- Sr3ZrAl2O9 in P-3m1: DFT (LDA) volume of the unit cell 173.2 Å³, number of formula units Z 1
- CrP2 in P63/mmc: DFT-PBEsol unit cell volume 84.10 Å³, number of atoms in the cell 6
- CaRhCl6 in R-3: DFT-PBEsol unit cell volume (hexagonal axes, 24 atoms) 551.5 Å³
- C28H26Si2 in P-1: r2SCAN+rVV10 cell volume 577.9 Å³, number of formula units Z 1, volume per atom 10.32 Å³